DFT results

crystal	symmetry	method	ħω_p (intraband, unscreened) [eV]	smallest eigenvalue of the unscreened plasma frequency tensor [eV]	lowest-energy plasmon [eV]	solar-weighted absorptance of an optically thick sample [%]	T_vis of a 10 nm film [%]	hyperbolic window width [eV]
Ti8C5	R-3m	r²SCAN	2.12	1.95	18.37	50	32	0.00